DFT results

formula  space group  case  theory  remark  result  observed
monoclinic Cu2HgGeSeTe3  No. 8  -  N12  -  density of states within about 0.2 eV of the Fermi level 0.068 states/eV per atom  -
tetragonal LuPtGe3  No. 107  cell parameters taken from LaPtGe3  DFT (r2SCAN)  -  density of states within about 0.2 eV of the Fermi level 0.267 states/eV per atom; Drude plasma energy (mean over directions) 4.837 eV; Drude plasma energy (in the basal plane) 5.542 eV; Drude plasma energy (along c) 2.961 eV; resistivity times mean free path, ρλ (mean over directions) 18.61 10⁻¹⁶ Ω m²; resistivity times mean free path, ρλ (in the basal plane) 14.48 10⁻¹⁶ Ω m²  -
TaCo2  Cmcm  -  DFT (r2SCAN)  -  density of states within about 0.2 eV of the Fermi level 0.895 states/eV per atom  -
tetragonal MnGaGe  No. 129  -2.4% axial strain in the [100] direction  hybrid DFT (HSE06)  -  density of states within about 0.2 eV of the Fermi level 0.216 states/eV per atom; spin polarisation near the Fermi level 1.67 %; largest spin moment on one atom 3.983 μB  unstrained MnGaGe (Cu2Sb type, P4/nmm): ordered moment = 1.66 μB (for Mn, M(I) site)
tetragonal Ca5PdAg4  No. 123  -  DFT-PBEsol  -  density of states within about 0.2 eV of the Fermi level 0.594 states/eV per atom  -
tetragonal ordered Ta0.8Nb0.2W  No. 123  -  WC  -  density of states within about 0.2 eV of the Fermi level 0.700 states/eV per atom  -
monoclinic Zr4Sc2C3  No. 12  -  WC  -  density of states within about 0.2 eV of the Fermi level 0.696 states/eV per atom  -
triclinic CuBiS  No. 1  -  TM  -  density of states within about 0.2 eV of the Fermi level 0.156 states/eV per atom  -
rhombohedral SnAsTe3  No. 160  ultrathin sheet, 3-layer stack  hybrid DFT (HSE06)  -  density of states within about 0.2 eV of the Fermi level 0.398 states/eV per atom  -
tetragonal ScSi2  No. 141  -  DFT (LDA)  -  density of states within about 0.2 eV of the Fermi level 0.404 states/eV per atom  -
tetragonal AgLaRu2Ge2  No. 99  -  DFT (r2SCAN)  -  density of states within about 0.2 eV of the Fermi level 0.280 states/eV per atom; Drude plasma energy (mean over directions) 2.108 eV; Drude plasma energy (in the basal plane) 2.408 eV; Drude plasma energy (along c) 1.319 eV; resistivity times mean free path, ρλ (mean over directions) 37.51 10⁻¹⁶ Ω m²; resistivity times mean free path, ρλ (in the basal plane) 29.34 10⁻¹⁶ Ω m²  -
InCo2AsP  Fmm2  on the lattice of MgCo2AsP  hybrid DFT (HSE06)  -  density of states within about 0.2 eV of the Fermi level 0.441 states/eV per atom  -
orthorhombic W2MoCo3  No. 25  (110) surface plane, film 8.5 angstroms in thickness  AM05  -  density of states within about 0.2 eV of the Fermi level 1.291 states/eV per atom  -
orthorhombic CoPtNi2Si4  No. 25  -  DFT (LDA)  doubtful: the average over energy may be far from the value at the Fermi level itself, and can even change the other way  density of states within about 0.2 eV of the Fermi level 0.234 states/eV per atom  -
Ge4PbC3  P3m1  -  OFR2  -  density of states within about 0.2 eV of the Fermi level 0.208 states/eV per atom  -
rhombohedral CaNiSi2  No. 166  -  DFT (LDA)  -  density of states within about 0.2 eV of the Fermi level 0.301 states/eV per atom; mean Fermi velocity 6.743 10⁵ m/s; Drude plasma energy (mean over directions) 4.821 eV; Drude plasma energy (in the basal plane) 5.244 eV; Drude plasma energy (along c) 3.837 eV; resistivity times mean free path, ρλ (mean over directions) 15.64 10⁻¹⁶ Ω m²  -
tetragonal RhPd4Ni4  No. 139  (100) surface plane, film 7.9 angstroms in thickness  DFT (r2SCAN)  -  density of states within about 0.2 eV of the Fermi level 0.742 states/eV per atom; spin polarisation near the Fermi level -62.52 %; largest spin moment on one atom 1.092 μB  -
orthorhombic In2B2As3Sb  No. 42  at 0.5 GPa  DFT-PBEsol  -  density of states within about 0.2 eV of the Fermi level 0.101 states/eV per atom  -
face-centered cubic Ru  -  -  DFT (r2SCAN)  -  density of states within about 0.2 eV of the Fermi level 1.033 states/eV per atom; mean Fermi velocity 7.082 10⁵ m/s; shear modulus (Hill average) 201.6 GPa; Young's modulus (Hill average) 503.5 GPa; elastic constant C11 510.9 GPa; elastic constant C12 246.1 GPa  Ru (P63/mmc): Young's modulus = 414 GPa (annealed); Ru (hcp, P63/mmc): shear modulus = 173 GPa
tetragonal Ag2AlSn  No. 123  -  SCAN+rVV10  -  density of states within about 0.2 eV of the Fermi level 0.292 states/eV per atom  -
tetragonal BaRh2As2  No. 139  cell parameters taken from BaRh2P2  HISS  -  density of states within about 0.2 eV of the Fermi level 0.363 states/eV per atom  -
rhombohedral In2BAlAs4  No. 160  -  rev-vdW-DF2  -  density of states within about 0.2 eV of the Fermi level 0.045 states/eV per atom  -
cubic CuSn2  No. 225  (111) surface plane, film 11.1 angstroms in thickness  DFT-PBEsol  doubtful  density of states within about 0.2 eV of the Fermi level 0.491 states/eV per atom  -
hexagonal ordered Mo2BSn0.5Ge0.5  No. 187  -  HSEsol  -  density of states within about 0.2 eV of the Fermi level 0.365 states/eV per atom  -
MnRuNiAl  F-43m  -  AM05  -  density of states within about 0.2 eV of the Fermi level 0.702 states/eV per atom; mean Fermi velocity 1.665 10⁵ m/s; spin polarisation near the Fermi level 67.72 %; shear modulus (Hill average) 99.10 GPa; Young's modulus (Hill average) 255.8 GPa; elastic constant C11 286.7 GPa  -
rhombohedral PtCoO2  No. 166  under +2.25% shear between [0001] and [11-20]  hybrid DFT (HSE06)  -  density of states within about 0.2 eV of the Fermi level 0.063 states/eV per atom; energy relative to the unstrained cell 1.461 meV/atom; shear stress 2.047 GPa  -
CrP  I41md  -  hybrid DFT (HSE06)  -  density of states within about 0.2 eV of the Fermi level 0.588 states/eV per atom; mean Fermi velocity 3.671 10⁵ m/s  -
tetragonal RhCu7  No. 123  -  DFT (LDA)  -  density of states within about 0.2 eV of the Fermi level 0.426 states/eV per atom  -
hexagonal Ti4GaSn  No. 187  -  DFT-PBEsol  -  density of states within about 0.2 eV of the Fermi level 1.027 states/eV per atom; shear modulus (Hill average) 66.20 GPa; Young's modulus (Hill average) 169.3 GPa; elastic constant C11 226.7 GPa; elastic constant C12 110.2 GPa; elastic constant C13 58.85 GPa  -
MnB4  Pnnm  +0.75% uniaxial strain along [001]  DFT-PBEsol  -  density of states within about 0.2 eV of the Fermi level 0.178 states/eV per atom; spin polarisation near the Fermi level -22.11 %; largest spin moment on one atom 0.561 μB; energy relative to the unstrained cell 0.529 meV/atom; uniaxial stress, positive in tension 3.469 GPa  -
tetragonal Li8Ga  No. 139  -  DFT-PBEsol  doubtful  density of states within about 0.2 eV of the Fermi level 0.399 states/eV per atom  -
IrPt2Al2  P-3m1  at 10 GPa  DFT (r2SCAN)  -  density of states within about 0.2 eV of the Fermi level 0.216 states/eV per atom  -